First-principles data

ordered Cd0.75Zn0.25Cl2 (R-3m, no. 166) by r2SCAN+rVV10 shifted to the HSE06 gap -> refractive index perpendicular to the c axis at 589 nm 1.90, real part of the refractive index for E ∥ c at 589 nm 1.85